Crystal	Symmetry	System	Theory	Phonon contribution to the resistivity at 77 K from Ziman's formula with the r2SCAN functional and any spin-orbit coupling (SOC) correction [μΩ-cm]
SnHf$_2$B	P6$_3$/mmc	spin-orbit: if heavy	the Boltzmann equation for a metal (r2SCAN, scaled by Ziman's formula, with PBEsol's spin-orbit correction)	2.74
CuNbHf	P4/nmm	-	the Boltzmann equation for a metal (r2SCAN, scaled by Ziman's formula, with PBEsol's spin-orbit correction)	4.53
GaInTi$_4$HfC$_3$	R3m	spin-orbit: if heavy	the Boltzmann equation for a metal (r2SCAN, scaled by Ziman's formula, with PBEsol's spin-orbit correction)	1.88